First-principles data

* trigonal Ga1 Ge1 Se3 (P-31m, no. 162): r²SCAN + SOC VB spin splitting 0.00 meV, valence-band spin-splitting strength α_v 0.00 eV Å, conduction-electron spin splitting 0.00 meV, spin-splitting parameter α of the conduction band 0.00 eV Å
* Sb2TeI (R-3m): r²SCAN + SOC VB spin splitting 0.00 meV, valence-band spin-splitting strength α_v 0.00 eV Å, conduction-electron spin splitting 0.00 meV, spin-splitting parameter α of the conduction band 0.00 eV Å
* GeAsS (Pnna): r²SCAN + SOC VB spin splitting 0.00 meV, valence-band spin-splitting strength α_v 0.00 eV Å, conduction-electron spin splitting 0.00 meV, spin-splitting parameter α of the conduction band 0.00 eV Å
* La3Al5S12 (Ia-3d): r²SCAN + SOC VB spin splitting 0.00 meV, valence-band spin-splitting strength α_v 0.00 eV Å, conduction-electron spin splitting 0.00 meV, spin-splitting parameter α of the conduction band 0.00 eV Å
* Y2ScAlO6 (P21/c): r²SCAN + SOC VB spin splitting 0.00 meV, valence-band spin-splitting strength α_v 0.00 eV Å, conduction-electron spin splitting 0.00 meV, spin-splitting parameter α of the conduction band 0.00 eV Å
* orthorhombic ruthenium tetracarbonyl (Ibam, no. 72): r²SCAN + SOC VB spin splitting 0.00 meV, valence-band spin-splitting strength α_v 0.00 eV Å, conduction-electron spin splitting 0.00 meV, spin-splitting parameter α of the conduction band 0.00 eV Å
* triclinic C24H40N2O12 (P-1, no. 2): r²SCAN + SOC VB spin splitting 0.00 meV, valence-band spin-splitting strength α_v 0.00 eV Å, conduction-electron spin splitting 0.00 meV, spin-splitting parameter α of the conduction band 0.00 eV Å
* monoclinic Cl5 K1 Th1 (C2/c, no. 15): r²SCAN + SOC VB spin splitting 0.00 meV, valence-band spin-splitting strength α_v 0.00 eV Å, conduction-electron spin splitting 0.00 meV, spin-splitting parameter α of the conduction band 0.00 eV Å
* CaAg2SiS4 (I222): r²SCAN + SOC VB spin splitting 0.00 meV, conduction-electron spin splitting 0.00 meV
* triclinic C30H22N2S6 (P-1, no. 2): r²SCAN + SOC VB spin splitting 0.00 meV, valence-band spin-splitting strength α_v 0.00 eV Å, conduction-electron spin splitting 0.00 meV, spin-splitting parameter α of the conduction band 0.00 eV Å
* cubic Cl6 Fr2 K1 La1 (Fm-3m, no. 225): r²SCAN + SOC VB spin splitting 0.00 meV, valence-band spin-splitting strength α_v 0.00 eV Å, conduction-electron spin splitting 0.00 meV, spin-splitting parameter α of the conduction band 0.00 eV Å
* trigonal Bi2 Pb2 S3 Se2 (P-3m1, no. 164): r²SCAN + SOC VB spin splitting 0.00 meV, valence-band spin-splitting strength α_v 0.00 eV Å, conduction-electron spin splitting 0.00 meV, spin-splitting parameter α of the conduction band 0.00 eV Å